DFT results

Sn$_4$AgRh$_3$La$_2$ (P$\bar{4}$m2) / r2SCAN / average Bader volume per La atom 23.2 Å3 / average Bader volume per Rh atom 23.2 Å3 / average Bader volume per Ag atom 21.0 Å3 / average Bader volume per Sn atom 22.0 Å3
RhLi$_2$K$_3$F$_9$ (P$\bar{3}$m1) / r2SCAN / n(K 3p) per atom summed over filled states 6.0 / VBM-referenced center of mass of the occupied K 3p partial DOS -10.60 eV / n(Rh 4d) per atom summed over filled states 6.7 / VBM-referenced center of mass of the occupied Rh 4d partial DOS -3.37 eV / n(F 2p) per atom summed over filled states 5.7 / VBM-referenced center of mass of the occupied F 2p partial DOS -2.70 eV